DFT (r2SCAN) gives Sn$_3$PS$_4$F$_3$ (space group R3) a modulus of rigidity of 5.7 GPa, an E of 14.4 GPa, a Poisson's coefficient ν of 0.26, a mass density of 3.33 g/cm^3, a bulk modulus of 9.1 GPa and an elastic anisotropy (universal index) of 2.7.
r2SCAN+rVV10 gives RbY$_2$InSe$_4$ (space group P-6m2) a modulus of rigidity of 24.3 GPa, an E of 61.2 GPa, a Poisson's coefficient ν of 0.26, a mass density of 4.95 g/cm^3, a bulk modulus of 42.1 GPa and an elastic anisotropy (universal index) of 0.01.
DFT (r2SCAN) gives Ir2MoGa (space group P4/mmm) a modulus of rigidity of 139 GPa, an E of 358 GPa, a Poisson's coefficient ν of 0.29, a mass density of 16 g/cm^3, a bulk modulus of 286 GPa and an elastic anisotropy (universal index) of 0.41.
r2SCAN+rVV10 predicts that La$_3$NSe$_3$ (space group Pnma) has a modulus of rigidity of 26.5 GPa, an E of 67.9 GPa, a Poisson's coefficient ν of 0.28, a mass density of 6.02 g/cm^3, a bulk modulus of 46.6 GPa and an elastic anisotropy (universal index) of 0.85.